First-principles data

Compound  Space group  Theory  Result
FeV(PO₄)₂  P1  r2SCAN+U  unit-cell volume (36 atoms) 432.4 Å³
ordered Hf₀.₆Zr₀.₄C  Immm  GGA-PBEsol  unit-cell volume 249.1 Å³; number of atoms in the cell 20
SrPtSbF  P4/nmm  r2SCAN meta-GGA  unit-cell volume (8 atoms) 168.7 Å³; volume per atom 21.09 Å³
Ba₆Mn₂PdTe₃O₁₈  P3̄m1  r2SCAN+U  unit-cell volume (Z = 1) 421.2 Å³
CsIrO₄  I4₁/amd  r2SCAN meta-GGA  unit-cell volume (Z = 4) 497.3 Å³
K₂Mo₂O₅(SeO₃)₂  Pnma  r2SCAN meta-GGA  unit-cell volume (68 atoms) 1023 Å³
HfGe  Fm3̄m  r2SCAN+rVV10  unit-cell volume 157.4 Å³; number of formula units Z 4
CaPtGa2  Cmcm  r2SCAN meta-GGA  unit-cell volume 304.6 Å³; number of atoms in the cell 16
MgGeTe₂  P4/mmm  vdW-DF-cx  unit-cell volume 107.5 Å³; number of atoms in the cell 4
full-Heusler ZrCo₂Ga  Fm3̄m  PET-OMat-S (machine-learned potential)  unit-cell volume (16 atoms) 222.7 Å³
CaAlBr6  Fm-3m  r2SCAN-L  unit-cell volume (Z = 4) 1200 Å³
Rb₂S  I4₁/amd  r2SCAN+rVV10  unit-cell volume 644.6 Å³; number of atoms in the cell 12
ReFeB  Pnma  r2SCAN meta-GGA  unit-cell volume 123.8 Å³; number of formula units Z 4
PdPuO₄  P2₁/c  r2SCAN meta-GGA  unit-cell volume 160.9 Å³; number of formula units Z 2; volume per atom 13.41 Å³
AgBi2O3F  P21/m  HSE06 hybrid DFT  unit-cell volume 237.4 Å³; number of atoms in the cell 14; volume per atom 16.96 Å³
W4GaGeC2  P-6m2  AM05  unit-cell volume 104.6 Å³; number of formula units Z 1
In7NP6  I-4m2  PET-OMAD-S (machine-learned potential)  unit-cell volume 664.3 Å³; number of atoms in the cell 28
Sb₂Se₂Te  R3̄m  rVV10  unit-cell volume (hexagonal axes, 15 atoms) 450.3 Å³
LaOH  F-43m  SOGGA11  unit-cell volume 179.6 Å³; number of formula units Z 4; volume per atom 14.97 Å³
GaAlP₂  R3m  SevenNet-0 (machine-learned potential)  unit-cell volume (hexagonal axes) 250.4 Å³; number of formula units Z 3; volume per atom 20.86 Å³
tetragonal H₄NI  -  r2SCAN+D3(BJ)  unit-cell volume 160.4 Å³; number of atoms in the cell 12; volume per atom 13.37 Å³
CuZnHgBS₄  I4̄  r2SCAN meta-GGA  unit-cell volume (Z = 2) 285.5 Å³
Sr4ZnIn  P4/mmm  HSE12s  unit-cell volume (6 atoms) 242.2 Å³
K₃Tl₂GaBr₆  C2/m  r2SCAN+rVV10  unit-cell volume 831.6 Å³; number of formula units Z 2